At the DFT (r2SCAN) level, the 121Sb Mössbauer parameters of Mg3SbN [#221] shows an isomer shift against InSb (Sb) of 1.64 mm/s and a quadrupole coupling (Sb) of 0.00 mm/s.
According to r2SCAN+U, Ca2MnTaO6 [P21/m] has a largest spin moment within a sphere of 3.39 μB and a best other order less best altermagnet of -17 meV per magnetic atom.
At the hybrid DFT (HSE06) level, MgHg4STe4 [I-4m2] (at 3 GPa) shows a theoretical band gap of 0.66 eV.
According to r2SCAN+U, HgNiGe2O6 [#15] has a volume of 12.2 Å³/atom.
According to DFT (r2SCAN), Sc2AgZn2 [#127] has a width of hyperbolic range of 0.00 eV and a mean interband ε2 from 800 to 2500 nm of 29.
At the DFT (r2SCAN) level, CuSc5S8 [#216] (remark: signs depend on the cell's orientation) shows an ions' part of the Pockels coefficient (r41) of 0.71 pm/V.
At the DFT (r2SCAN) level, Y2PdGa6 [#225] shows a field gradient Vzz (Y) of 0.00 ×10²¹ V/m², a field gradient Vzz (Pd) of 0.00 ×10²¹ V/m², a field gradient Vzz (Ga) of -0.56 ×10²¹ V/m², a field gradient's asymmetry (Ga) of 0.00, a quadrupole coupling size (Ga) of 2.31 MHz and a highest NQR line (Ga) of 1.15 MHz.
According to hybrid DFT (HSE06), scheelite-type calcium molybdate [#88] (at p = 2 GPa) has a change in volume of -2.398 %.
At the DFT (r2SCAN) level, YbMoO4Cl [#2] (temperature: 600 K) shows a lattice thermal conductivity (a) of 1.4 W/(m K), a lattice thermal conductivity (b) of 1.5 W/(m K) and a lattice thermal conductivity (c) of 1.3 W/(m K).
According to DFT (r2SCAN), Ba2CaCrO6 [#225] has a mean electron effective mass of 1.20 m_e.
According to DFT (r2SCAN), Re3S4Cl [#14] has a theoretical band gap of 1.92 eV.
According to DFT (r2SCAN), Sc2Ru3Si [#194] has a mean Bader charge (Sc) of 1.55 e, a mean Bader charge (Ru) of -1.02 e and a mean Bader charge (Si) of -0.03 e.
At the DFT-LDA level, MnCo3Pt2Ni2 [#115] shows an orbital moment of the most magnetic element of 0.057 μB, a Poisson's ratio (Hill average) of 0.276, a longitudinal speed of sound in a polycrystal of 5.277 km/s, a transverse speed of sound in a polycrystal of 2.936 km/s and an elastic Debye temperature of 431.6 K.
At the DFT (r2SCAN) level, CaAuP [#62] shows a theoretical band gap of 0.84 eV.
At the r2SCAN + SOC level, Cu2ZnGeSe2S2 [#42] (remark: The undoped crystal's own electrons and holes change the coefficient by 10 μV/K or more up to 10¹⁸ per cm³ at 600 K and up to 10¹⁹ at 900 K, and the second set's often at heavier doping and lower temperature too. Those values, of which some even have their sign reversed, hang on the gap, and on giving electrons and holes the same relaxation time. r2SCAN usually makes a gap too narrow. HSE06 gives these bands a gap of 1.13 eV) shows a undoped Seebeck coefficient with scattering by density of states (300 K) of -653 μV/K, a undoped Seebeck coefficient with scattering by density of states (600 K) of -318 μV/K and a undoped Seebeck coefficient with scattering by density of states (900 K) of -209 μV/K.
According to DFT (r2SCAN), Y5Ir2Bi [I4/mcm] has a formation energy of -0.84 eV/atom.
At the r2SCAN+U+rVV10 level, Tl3Cu2Br2Cl5 [#139] shows a states at the Fermi level of 0.16 per eV per atom.
At the DFT (r2SCAN) level, an excess electron self-trapped as a small polaron in Ag2ScInO4 [#164] (remark: no self-trapped carrier was found) shows a trapping energy of 0.00 eV.
According to DFT (r2SCAN), Na4ZnSb2 [R-3m] has a density of 2.964 g/cm³, a mean distance to the nearest neighbour of 2.881 Å, a lattice constant a of 5.370 Å, a lattice constant c of 26.97 Å and a mean distance from the Na site to its first shell of neighbours of 3.611 Å.
According to AM05, Sr4SbBiO [I4mm] has a volume of 30.9 Å³/atom.
At the r2SCAN+rVV10 shifted to the HSE06 gap level, Rb2Tl2CdBr6 [#12] shows a refractive index at long wavelengths of 1.89, an electronic permittivity of 3.59, a refractive index at 589 nm of 1.96, a birefringence at long wavelengths of 0.022, a birefringence at 589 nm of 0.030 and a Abbe number of 19.
At the DFT (r2SCAN) level, kappa-phase Hf9Mo4Ni shows a nearest neighbours (Hf–Ni) of 2.57 Å, a nearest neighbours (Mo–Mo) of 2.69 Å and a nearest neighbours (Hf–Mo) of 2.90 Å.
According to HSE06+D3, C12H4F4Cl2Se2 [#2] (-1.5% uniaxial strain parallel to [010]) has a volume of 14.1 Å³/atom.
At the r2SCAN+rVV10 level, the (10-14) facet of Sc2InS [#166] shows a surface energy of 1.00 J/m2.